| formula | symmetry | functional | result |
|---|---|---|---|
| Tm<sub>2</sub>OS<sub>2</sub> | P2<sub>1</sub>/c, #14 | r2SCAN meta-GGA | 5d orbital population per Tm atom (occupied states) 1.6; DOS-weighted average of E − E<sub>VBM</sub> over occupied Tm 5d states -3.43 eV; 2p orbital population per O atom (occupied states) 4.9; DOS-weighted average of E − E<sub>VBM</sub> over occupied O 2p states -3.36 eV; 3p orbital population per S atom (occupied states) 4.8; DOS-weighted average of E − E<sub>VBM</sub> over occupied S 3p states -1.86 eV |
| GaZnNi<sub>2</sub> | Fm-3m, #225 | r2SCAN meta-GGA | 4p orbital population per Ga atom (occupied states) 2.9; DOS-weighted average of E − E<sub>F</sub> over occupied Ga 4p states -4.31 eV |
| C<sub>14</sub>H<sub>18</sub>BrNO<sub>3</sub> | P-1, #2 | r2SCAN+rVV10 | 2p orbital population per C atom (occupied states) 2.7; DOS-weighted average of E − E<sub>VBM</sub> over occupied C 2p states -5.70 eV; 1s orbital population per H atom (occupied states) 0.7; DOS-weighted average of E − E<sub>VBM</sub> over occupied H 1s states -5.94 eV; 2p orbital population per O atom (occupied states) 4.4; DOS-weighted average of E − E<sub>VBM</sub> over occupied O 2p states -4.89 eV |
| Be<sub>2</sub>AgTl<sub>3</sub>F<sub>8</sub> | P-3m1, #164 | r2SCAN meta-GGA | 2p orbital population per F atom (occupied states) 5.6; DOS-weighted average of E − E<sub>VBM</sub> over occupied F 2p states -3.18 eV |
| MnCo<sub>2</sub>Ge | P4/mmm, #123 | r2SCAN meta-GGA | 3d orbital population per Co atom (occupied states) 7.9; DOS-weighted average of E − E<sub>F</sub> over occupied Co 3d states -1.96 eV; 3d orbital population per Mn atom (occupied states) 5.8; DOS-weighted average of E − E<sub>F</sub> over occupied Mn 3d states -2.37 eV; 4s orbital population per Ge atom (occupied states) 1.4; DOS-weighted average of E − E<sub>F</sub> over occupied Ge 4s states -9.80 eV |
| AuZr<sub>4</sub>C<sub>2</sub>S | P-6m2, #187 | r2SCAN meta-GGA | 4d orbital population per Zr atom (occupied states) 2.9; DOS-weighted average of E − E<sub>F</sub> over occupied Zr 4d states -3.12 eV; 5d orbital population per Au atom (occupied states) 9.6; DOS-weighted average of E − E<sub>F</sub> over occupied Au 5d states -4.80 eV; 2p orbital population per C atom (occupied states) 3.3; DOS-weighted average of E − E<sub>F</sub> over occupied C 2p states -3.37 eV |
| NiSnSe4 | C2/m | r2SCAN+rVV10 | 3d orbital population per Ni atom (occupied states) 8.6; DOS-weighted average of E − E<sub>F</sub> over occupied Ni 3d states -3.00 eV; 5s orbital population per Sn atom (occupied states) 1.3; DOS-weighted average of E − E<sub>F</sub> over occupied Sn 5s states -8.32 eV; 5p orbital population per Sn atom (occupied states) 2.1; 4p orbital population per Se atom (occupied states) 4.4 |
| GaIrCoNb | I-4m2, #119 | r2SCAN meta-GGA | 4s orbital population per Ga atom (occupied states) 1.1; DOS-weighted average of E − E<sub>F</sub> over occupied Ga 4s states -8.16 eV; 4p orbital population per Ga atom (occupied states) 2.4; DOS-weighted average of E − E<sub>F</sub> over occupied Ga 4p states -4.27 eV |
| La2Pd2Sn | P4/mbm | r2SCAN meta-GGA | 5d orbital population per La atom (occupied states) 2.1; DOS-weighted average of E − E<sub>F</sub> over occupied La 5d states -2.44 eV; 4f orbital population per La atom (occupied states) 0.2; DOS-weighted average of E − E<sub>F</sub> over occupied La 4f states -2.01 eV; 4d orbital population per Pd atom (occupied states) 9.2; DOS-weighted average of E − E<sub>F</sub> over occupied Pd 4d states -3.34 eV |
| C<sub>18</sub>H<sub>21</sub>O<sub>6</sub>P | P1, #1 | r2SCAN+rVV10 | 2p orbital population per O atom (occupied states) 4.5; DOS-weighted average of E − E<sub>VBM</sub> over occupied O 2p states -4.28 eV |
| Au<sub>7</sub>Cu<sub>5</sub>La | Imm2, #44 | r2SCAN meta-GGA | 5d orbital population per La atom (occupied states) 2.2; DOS-weighted average of E − E<sub>F</sub> over occupied La 5d states -3.58 eV; 4f orbital population per La atom (occupied states) 0.2; DOS-weighted average of E − E<sub>F</sub> over occupied La 4f states -2.83 eV; 3d orbital population per Cu atom (occupied states) 9.8; DOS-weighted average of E − E<sub>F</sub> over occupied Cu 3d states -2.67 eV |
| CuPdTiZr | P4mm, #99 | r2SCAN meta-GGA | 3d orbital population per Cu atom (occupied states) 9.7; DOS-weighted average of E − E<sub>F</sub> over occupied Cu 3d states -3.15 eV |
| Ag<sub>6</sub>PtPd<sub>5</sub> | Immm, #71 | r2SCAN meta-GGA | 4d orbital population per Pd atom (occupied states) 9.5; DOS-weighted average of E − E<sub>F</sub> over occupied Pd 4d states -2.01 eV; 5d orbital population per Pt atom (occupied states) 9.2; DOS-weighted average of E − E<sub>F</sub> over occupied Pt 5d states -2.23 eV; 4d orbital population per Ag atom (occupied states) 9.8; DOS-weighted average of E − E<sub>F</sub> over occupied Ag 4d states -4.34 eV |
| Pu<sub>2</sub>PaRb<sub>2</sub>S<sub>6</sub> | C2/m, #12 | r2SCAN+rVV10 | 4p orbital population per Rb atom (occupied states) 6.0; DOS-weighted average of E − E<sub>VBM</sub> over occupied Rb 4p states -12.05 eV; 6d orbital population per Pa atom (occupied states) 2.4; 5f orbital population per Pa atom (occupied states) 1.8; DOS-weighted average of E − E<sub>VBM</sub> over occupied Pa 5f states -1.34 eV; 6d orbital population per Pu atom (occupied states) 1.9 |
| Th2S5 | Pbcn | r2SCAN meta-GGA | 6d orbital population per Th atom (occupied states) 2.2; 5f orbital population per Th atom (occupied states) 0.6; DOS-weighted average of E − E<sub>VBM</sub> over occupied Th 5f states -1.82 eV; 3p orbital population per S atom (occupied states) 4.4; DOS-weighted average of E − E<sub>VBM</sub> over occupied S 3p states -2.60 eV |
| skutterudite IrP<sub>3</sub> | - | r2SCAN meta-GGA | 5d orbital population per Ir atom (occupied states) 7.7; DOS-weighted average of E − E<sub>VBM</sub> over occupied Ir 5d states -4.64 eV; 3p orbital population per P atom (occupied states) 3.4; DOS-weighted average of E − E<sub>VBM</sub> over occupied P 3p states -5.46 eV |